First-principles data

| Crystal | Symmetry | Method | Result |
|---|---|---|---|
| Ga8Mg3 | Immm | DFT-r2SCAN | resistivity times mean free path along worst axis 31.7 ×10⁻¹⁶ Ω m² |
| CeCo9Si4 | I4/mcm | DFT-r2SCAN | resistivity times mean free path along worst axis 34.9 ×10⁻¹⁶ Ω m²; spin polarisation of current 98 % |
| KPdPu2Se4 | Cmcm | r2SCAN+rVV10 | resistivity times mean free path along worst axis 615 ×10⁻¹⁶ Ω m²; spin polarisation of current 17 % |
| Fe3RhZr2 | P63/mmc | DFT-r2SCAN | resistivity times mean free path along worst axis 18.9 ×10⁻¹⁶ Ω m² |
| Ir9ZnZr2 | P4/mmm | DFT-r2SCAN | resistivity times mean free path along worst axis 18.3 ×10⁻¹⁶ Ω m² |
| B4Ti3 | Immm | DFT-r2SCAN | resistivity times mean free path along worst axis 21.4 ×10⁻¹⁶ Ω m² |
| Co4PtSc5 | P4/mmm | DFT-r2SCAN | resistivity times mean free path along worst axis 19.1 ×10⁻¹⁶ Ω m²; spin polarisation of current 61 % |
| Ba2CuPt2 | Immm | DFT-r2SCAN | resistivity times mean free path along worst axis 52.3 ×10⁻¹⁶ Ω m² |
| Ba2CuGa3 | Pmm2 | DFT-r2SCAN | resistivity times mean free path along worst axis 54.5 ×10⁻¹⁶ Ω m²; spin polarisation of current -5 % |
| Al4BaPd | Pmma | DFT-r2SCAN | resistivity times mean free path along worst axis 34.0 ×10⁻¹⁶ Ω m² |
| Ni5Pt6Ti | Cmmm | DFT-r2SCAN | resistivity times mean free path along worst axis 11.3 ×10⁻¹⁶ Ω m²; spin polarisation of current 26 % |
| GaInNSr2 | P21/m | r2SCAN+rVV10 | resistivity times mean free path along worst axis 312 ×10⁻¹⁶ Ω m² |
| Al2AuBa | R-3m | DFT-r2SCAN | resistivity times mean free path along worst axis 35.4 ×10⁻¹⁶ Ω m²; spin polarisation of current 2 % |
| CaPt3P | P4mm | DFT-r2SCAN | resistivity times mean free path along worst axis 16.2 ×10⁻¹⁶ Ω m² |
| Ga3La3Pt2 | P-62m | DFT-r2SCAN | resistivity times mean free path along worst axis 24.8 ×10⁻¹⁶ Ω m² |
| Sc6RhZn5 | Cmmm | DFT-r2SCAN | resistivity times mean free path along worst axis 20.0 ×10⁻¹⁶ Ω m² |
| Ta6W | R-3 | DFT-r2SCAN | resistivity times mean free path along worst axis 6.58 ×10⁻¹⁶ Ω m² |
| Ag2PtZn6 | C2/c | DFT-r2SCAN | resistivity times mean free path along worst axis 12.8 ×10⁻¹⁶ Ω m² |
| AuRh2Zn8 | C2/m | DFT-r2SCAN | resistivity times mean free path along worst axis 19.3 ×10⁻¹⁶ Ω m² |
| LaPt3Sn | I4mm | DFT-r2SCAN | resistivity times mean free path along worst axis 18.0 ×10⁻¹⁶ Ω m² |
| CY2 electride | R-3m | r2SCAN+rVV10 | resistivity times mean free path along worst axis 64.2 ×10⁻¹⁶ Ω m²; spin polarisation of current -13 % |
| La2ZrIr3Ge4 | P-4m2 | DFT-r2SCAN | resistivity times mean free path along worst axis 25.8 ×10⁻¹⁶ Ω m² |
| Al6CuSi2 | P-62m | DFT-r2SCAN | resistivity times mean free path along worst axis 12.4 ×10⁻¹⁶ Ω m² |
| Au2NbZn | P4/mmm | DFT-r2SCAN | resistivity times mean free path along worst axis 12.1 ×10⁻¹⁶ Ω m² |
| Al2BaMg2 | I4/mmm | DFT-r2SCAN | resistivity times mean free path along worst axis 19.4 ×10⁻¹⁶ Ω m² |
| CoP3W2 | C2/m | DFT-r2SCAN | resistivity times mean free path along worst axis 34.3 ×10⁻¹⁶ Ω m² |
| HgSnSr | P63mc | DFT-r2SCAN | resistivity times mean free path along worst axis 206 ×10⁻¹⁶ Ω m² |
| As2YZr | P4/mmm | DFT-r2SCAN | resistivity times mean free path along worst axis 16.9 ×10⁻¹⁶ Ω m² |
| Ba2PtZn7 | P-4m2 | DFT-r2SCAN | resistivity times mean free path along worst axis 23.9 ×10⁻¹⁶ Ω m² |
| GePt2Rh | P4/mmm | DFT-r2SCAN | resistivity times mean free path along worst axis 14.9 ×10⁻¹⁶ Ω m² |
| Al2CuNi2PtTi2 | P-4m2 | DFT-r2SCAN | resistivity times mean free path along worst axis 13.4 ×10⁻¹⁶ Ω m² |
| AuPt8Sr3 | R3m | DFT-r2SCAN | resistivity times mean free path along worst axis 14.9 ×10⁻¹⁶ Ω m² |